Simulation summary

- rock-salt GaN: r2SCAN volume of the conventional unit cell 75.60 Å³, number of formula units Z 4, volume per atom 9.450 Å³
- Zn3Sb2As4 in Fd-3m: r2SCAN+rVV10 unit cell volume 1516 Å³, number of formula units Z 8